{"formula": "Ba2CaPuO6", "sg": "C2/m", "xc": "r²SCAN shifted to the HSE06 gap", "zero-frequency electronic refractive index": 2.01, "clamped-ion dielectric permittivity ε(∞)": 4.04, "refractive index at 589 nm": 2.06, "Δn(λ → ∞)": 0.026, "refractive-index anisotropy at 589 nm": 0.034, "direct absorption onset at α = 1 μm⁻¹ [eV]": 2.88}